Calculated properties

According to rVV10, C3H6MoN2O6 [P2_1/m, #11] (at 4.5 GPa) (remark: doubtful) has a harmonic mean of the directional hole effective masses of 2.643 mₑ.

According to TASK, InAsS3 [Cmc2_1, #36] has an electron effective mass of 0.42 mₑ.